DFT results

With r²SCAN, we obtain for Ca4N3 in No. 227 a total magnetic moment of 1.00 μB per formula unit.
Calculations on ZnIn2Ga2O7 in No. 186 with GGA-PBEsol yield a total magnetic moment of 0.00 μB per formula unit.
With PBEsol+SOC, we obtain for MnIrCoGe in F-43m a total magnetic moment of 4.97 μB per formula unit.
With LDA (VWN), we obtain for Ir3Ga in No. 225 a total magnetic moment of 0.00 μB per formula unit.
With r²SCAN, we obtain for Y3AcAu4Sn4 in No. 215 a total magnetic moment of 0.00 μB per formula unit.
With rSCAN, we obtain for HfRuN2 in No. 123 a total magnetic moment of 0.44 μB per formula unit.
With r²SCAN, we obtain for Sr2Rh5B4 in No. 69 a total magnetic moment of 0.00 μB per formula unit.
Calculations on LiCuCdGeSe2S2 in No. 31 with r²SCAN+rVV10 yield a total magnetic moment of 0.00 μB per formula unit.
With HISS, we obtain for Co3Fe2Pt in No. 156 (remark: another spin order may be lower) a total magnetic moment of 12.66 μB per formula unit.
With r²SCAN+rVV10, we obtain for SrYScTe4 in No. 10 a total magnetic moment of 0.00 μB per formula unit.
Calculations on iron thiophosphate in No. 12 with r²SCAN (remark: not the ground state) yield a total magnetic moment of 0.00 μB per formula unit.
With LAK, we obtain for RbZn4P3 in No. 166 a total magnetic moment of 0.00 μB per formula unit.
With r²SCAN, we obtain for Mn2Pd3Ag15 in No. 166 a total magnetic moment of 0.00 μB per formula unit.
Calculations on SiOSe in No. 14 with r²SCAN yield a total magnetic moment of 0.00 μB per formula unit.
With r²SCAN, we obtain for Ni13Pd4PtIn6N4 in No. 123 a total magnetic moment of 0.00 μB per formula unit.
With r²SCAN, we obtain for Sc4Co2Au in R-3m a total magnetic moment of 0.00 μB per formula unit.
Calculations on sodium aluminum double tungstate in No. 13 with r²SCAN+U yield a total magnetic moment of 0.00 μB per formula unit.
With r²SCAN+rVV10, we obtain for NbWO2Cl4 in C2/m a total magnetic moment of 0.00 μB per formula unit.
With r²SCAN+rVV10, we obtain for WB2PSe3 in P-3m1 a total magnetic moment of 0.00 μB per formula unit.
With r²SCAN+rVV10, we obtain for α-titanium nitride bromide a total magnetic moment of 0.00 μB per formula unit.
Calculations on MgZnO2 in C2/m with r²SCAN yield a total magnetic moment of 0.00 μB per formula unit.
With GGA-PBEsol, we obtain for Hf2CoP in No. 11 a total magnetic moment of 0.00 μB per formula unit.
Calculations on Ba2TbSbO6 in No. 225 with r²SCAN (remark: 4f moments left out) yield a total magnetic moment of 0.00 μB per formula unit.
Calculations on BeAlThN3 in Cmcm with GGA-PBE yield a total magnetic moment of 0.00 μB per formula unit.